{"compound": "Mg6GaGe2", "space_group": "Immm", "method": "DFT (PBEsol)", "magnetization M [μ_B/atom]": 0.00}
{"compound": "cubic rubidium cobalt trifluoride", "space_group": "Pm-3m", "method": "rev-vdW-DF2", "remark": "in its own antiferromagnetic order", "magnetization M [μ_B/atom]": 0.00}
{"compound": "orthorhombic CsTa3MoSi8N16", "space_group": "Pmm2", "method": "DFT (r2SCAN)", "remark": "the magnetic order is undecided", "magnetization M [μ_B/atom]": 0.02}
{"compound": "triclinic MnTi5Te10", "space_group": "P-1", "method": "r2SCAN+rVV10", "magnetization M [μ_B/atom]": 0.17}
{"compound": "cubic Rb2SrNiF6", "space_group": "Fm-3m", "method": "r2SCAN+U", "magnetization M [μ_B/atom]": 0.00}
{"compound": "rhombohedral Cs2Ba3Ag18", "space_group": "R-3m", "method": "r2SCAN+rVV10", "magnetization M [μ_B/atom]": 0.00}
{"compound": "FePt5Zn4", "space_group": "P4/mmm", "method": "DFT (PBEsol)", "magnetization M [μ_B/atom]": 0.35}
{"compound": "BaMgB8", "space_group": "P4mm", "method": "DFT (r2SCAN)", "magnetization M [μ_B/atom]": 0.00}
{"compound": "rhombohedral Zr2AsTe2", "space_group": "R-3m", "method": "r2SCAN+D4", "magnetization M [μ_B/atom]": 0.00}
{"compound": "LaSc2Zr", "space_group": "R3m", "method": "DFT (r2SCAN)", "magnetization M [μ_B/atom]": 0.00}
{"compound": "monoclinic KMgCoCl5", "space_group": "C2/c", "method": "r2SCAN+U+rVV10", "magnetization M [μ_B/atom]": 0.00}
{"compound": "monoclinic Co2Te5", "space_group": "C2/c", "method": "DFT (r2SCAN)", "magnetization M [μ_B/atom]": 0.14}
{"compound": "trigonal SrZnPdF6", "space_group": "P312", "method": "DFT (r2SCAN)", "magnetization M [μ_B/atom]": 0.22}
{"compound": "orthorhombic VSiC2", "space_group": "Pmn21", "system": "using the WSiC2 cell parameters", "method": "LAK", "magnetization M [μ_B/atom]": 0.25}
{"compound": "orthorhombic MgFeO4", "space_group": "Pnc2", "method": "DFT (PBEsol)", "magnetization M [μ_B/atom]": 0.33}
{"compound": "rhombohedral CaMn2SnO6", "space_group": "R3", "method": "r2SCAN+U", "magnetization M [μ_B/atom]": 0.80}